Calculated properties

compound  symmetry  theory  result
Cd(IO$_{3}$)$_{2}$ (cadmium iodate)  No. 19  r2SCAN+rVV10 shifted to the HSE06 gap  n (E ∥ a, λ = 589 nm) 2.07; refractive index n$_{b}$ at 589 nm 2.11; real part of the refractive index for E ∥ c at 589 nm 2.07
Hf$_{4}$C$_{2}$BiAs  No. 187  r2SCAN meta-GGA  Fermi-level DOS projected onto Hf 5d orbitals (per eV per Hf atom) 0.51; Fermi-level DOS projected onto C 2p orbitals (per eV per C atom) 0.084; Fermi-level DOS projected onto Bi 6s orbitals (per eV per Bi atom) 0.048; Fermi-level DOS projected onto Bi 6p orbitals (per eV per Bi atom) 0.49; Fermi-level DOS projected onto As 4s orbitals (per eV per As atom) 0.009; Fermi-level DOS projected onto As 4p orbitals (per eV per As atom) 0.26